Simulation summary

## CGe7 [Pmm2]
SevenNet-0 (machine-learned potential) results
remark: doubtful: it relaxed to a cell whose proportions differ from the given one's by over 8%
cell volume: 158.0 Å³
number of atoms in the cell: 8
volume per atom: 19.75 Å³

## Hf2Zr2S5Se3 [Cm]
PBE+D3(BJ) results
cell volume (24 atoms): 546.2 Å³